First-principles data

AFQMC on cohesion (with the RPA's size correction) run on Ga4GeSb2Se (I-42m) finished: cohesive energy from auxiliary-field quantum Monte Carlo = 3.267 eV/atom, relative correlation contribution to the cohesive energy = 50 %